{"formula": "monoclinic C6H4CuN6O4", "sg": "C2/m, #12", "xc": "r²SCAN+rVV10", "shear modulus μ [GPa]": 8.8, "Young's modulus of elasticity [GPa]": 23.3, "Poisson ratio": 0.32, "density [g cm⁻³]": 1.95, "inverse volume compressibility [GPa]": 17.7, "universal anisotropy index (5G_V/GR + KV/KR − 6)": 4.1}
{"formula": "orthorhombic Ti3O4", "sg": "Fmm2, #42", "xc": "r²SCAN+U", "shear modulus μ [GPa]": 110, "Young's modulus of elasticity [GPa]": 277, "Poisson ratio": 0.26, "density [g cm⁻³]": 4.70, "inverse volume compressibility [GPa]": 191, "universal anisotropy index (5G_V/GR + KV/KR − 6)": 1.2}